Crystal  Symmetry  Case  Functional  Remark  Result  measured
rhombohedral Bi  -  -  rev-vdW-DF2  -  crystal density 9.68 g/cm³; DOS(E_F) 0.11 per eV per atom  density = 9.78 g/cm³ (printed as specific gravity)
TlCd2InCl8  C2/m  -  r2SCAN+rVV10 shifted to the HSE06 gap  -  optical absorption edge at 1 μm⁻¹ (direct transitions only) 3.92 eV; theoretical onset energy in excess of the band gap E_g 0.33 eV; optical absorption edge at 10 μm⁻¹ (direct transitions only) 4.87 eV; α_dir(589 nm) 0.00 per μm; maximum theoretical PV efficiency for a 0.5-micrometer-thick absorber (direct absorption only) 0.1 %  -
K4ZnAs2  R-3m  at T = 300 K  r2SCAN+rVV10  -  lattice thermal conductivity κ_L 1.3 W/mK; lattice thermal conductivity κ_l in the absence of isotopic disorder 1.3 W/mK; polycrystalline lattice thermal conductivity (100 nm grain size) 1.1 W/mK; lattice thermal diffusivity (D_lat) 1.2 mm²/s; isochoric volumetric heat capacity 1.13 MJ/(m³ K); C_v-weighted anharmonic phonon linewidth as % of frequency 3.5  -
4H-SiC  -  aluminum substitutional on silicon, 2b position, (x, y, z) = (1/3, 2/3, 0.25), growth chemical potentials giving the defect its lowest E_form  r2SCAN with HSE06 band edges  further charges may be stable  defect formation enthalpy with the Fermi energy at midgap 0.56 eV  -
SrAs2O6  P-31m  at T = 600 K  DFT-r2SCAN  -  median velocity of phonons carrying heat along the best-conducting direction 2.7 km s⁻¹; median phonon scattering time for heat-carrying modes in the direction of best heat conduction 3.7 ps  -
MnH2P2O7  C2/c  -  r2SCAN+U  -  VB1–VB2 splitting in the spin channel of the VBM 0.00 eV  -
film of NaCl-type KH (100) on cubic BaSnO3 (110), lattice match 2  -  -  r2SCAN+rVV10  -  work of separation 0.517 J/m2; d_min (film–substrate) 2.62 Å; potential step due to the interface dipole -1.29 eV  -
Ba2Au4SnSb3  P-4m2  121Sb Mössbauer effect  r2SCAN+rVV10  -  mean IS (vs. InSb) -0.17 mm/s  -
MnVSe4  P2/m  -  r2SCAN with spin–orbit coupling  -  V orbital moment for magnetization along the b axis -0.025 μ_B  -
ordered Cd0.25Zn0.75Se  Amm2  zinc vacancy, 2a position with (x, y, z) = (0, 0, 0.5)  r2SCAN+rVV10 with HSE06 band edges  further charges may be stable  PL FWHM (300 K, electron capture, initial charge -1) 0.34 eV  -
PdAu3Zn4  P4/mmm  -  DFT-HSE06  without LO-TO splitting  highest Γ-point phonon frequency 178 cm^-1  -
Sc2RuCu  P4/mmm  -  DFT-r2SCAN  -  resistivity–mean free path product along the worst axis 11.9 ×10⁻¹⁶ Ω m²  -
Hf4CoPd5Sn4  P-42m  double counting: fixed, bands: r2scan, kelvin: 600  r2SCAN+DMFT at 600 K with a fixed double counting  -  smaller of the magnetic-ion shares of the valence and conduction band edge states in DMFT, taken as 0 when no gap exists or a wide band sets it 0.00 %  -
Li2CdSiS4  C2  silver substitutional on cadmium  r2SCAN, against HSE06's band edges  -  acceptor transition level of the dopant relative to the valence-band maximum 0.79 eV; trap depth of the deepest defect level, relative to the nearest band edge 0.79 eV  -
RuNiCu  P4mm  fixed CoNiCu cell  DFT-r2SCAN  -  theoretical E_g 0.00 eV  -
Nb2WVO8  Cmmm  -  DFT-r2SCAN  not the ground state; doubtful: the result may have an error that comes from the set-up or the analysis  largest local magnetic moment (spin contribution) 1.773 μ_B  -
TaVMoO6  P-31c  -  DFT-r2SCAN  -  mean-field ordering temperature 515 K; Weiss temperature 514 K; energy span of the magnon dispersion 260 meV  -
CsNaTe  P4/nmm  cesium-on-sodium antisite  r2SCAN+rVV10 with HSE06 band edges  -  PL FWHM (300 K, electron capture, initial charge +1) 0.37 eV  -
Ca2Bi2Se5  P-3m1  -  r2SCAN+rVV10  -  rms vibrational amplitude of calcium in the c direction at 298 K 0.103 Å; u_rms of Ca perpendicular to c at 298 K 0.095 Å; rms vibrational amplitude of bismuth in the c direction at 298 K 0.123 Å; u_rms of Bi perpendicular to c at 298 K 0.103 Å; rms vibrational amplitude of selenium in the c direction at 298 K 0.105 Å; u_rms of Se perpendicular to c at 298 K 0.096 Å  -
HfZrAg  P4/mmm  -  DFT (LDA)  doubtful: it includes the strain energy of another functional's geometry  formation energy per atom -0.11 eV per atom  -
CaPd5As2  Immm  -  DFT-r2SCAN  -  modulus of the arsenic nuclear quadrupole coupling e²Qq/h 66.4 MHz; max. NQR freq. (As) 35.2 MHz  -
Cs2NiVSe4  C2/c  -  r2SCAN+rVV10  -  VB1–VB2 splitting in the spin channel of the VBM 0.21 eV  -
Mo5Cr  Cmmm  -  DFT-r2SCAN  -  mean Bader charge on molybdenum atoms -0.05 e; mean Bader charge on chromium atoms 0.27 e  -
GaCr3TiSe8  R3m  -  DFT-r2SCAN  -  formation energy per atom -0.94 eV per atom  -
Y6Ir2Ge  Immm  -  DFT-r2SCAN  -  imaginary dielectric function ε_2 (interband only) at 3 eV 13; imaginary dielectric function ε_2 (interband only) at 5 eV 7.2  -
Ba2TmCu3O6  P4/mmm  -  DFT-r2SCAN  -  cell volume per atom 14.5 Å³ per atom  -
Ba2Sc2O5  C2/m  -  MACE-MPA-0 (machine-learned potential)  -  lowest ω_opt(Γ) (< 0 if imaginary) 78.61 cm^-1  -
Pt(NH3)4Cl2·4NH3  P21/c  -  r2SCAN+rVV10  -  m* of holes at 4° from the normal to (100) 38 m₀  -
Sr3O2(AsO4)  Cmc21  -  DFT-HSE06  -  maximum absolute local magnetic moment on O (atomic-sphere integration) 0.48 μ_B  -
sulvanite-type Cu3VTe4  P-43m  I on Te's site  r2SCAN+rVV10 with HSE06 band edges  further charges may be stable  unpaired-electron count n_unp at a net charge of +1 0.00; unpaired-electron count n_unp at a net charge of 0 1  -
monoclinic AlNbO4  -  -  DFT-r2SCAN  -  cell volume per atom 11.8 Å³ per atom  -
Cu2ZnGeS4  I-4  fixed Cu2ZnSnS4 cell  DFT-r2SCAN  -  ⟨d_NN⟩ 2.319 Å; average of the 4 shortest interatomic distances from the Ge site 2.293 Å  -